Calculated properties

crystal	space group	method	result
Ba2Ca2P2O	#139	hybrid DFT (HSE06)	computed smallest valence-to-conduction band separation at the same k-point 1.14 eV
CaNb2O6	#12	DFT (r2SCAN)	Fröhlich polaron constant α of conduction electrons 3.22; polaron binding energy for electrons 247 meV; electron polaron effective mass 3.3 m_e; Frohlich coupling strength for holes 3.58; hole polaron stabilization energy 289 meV; ⟨ħω_LO⟩ 75 meV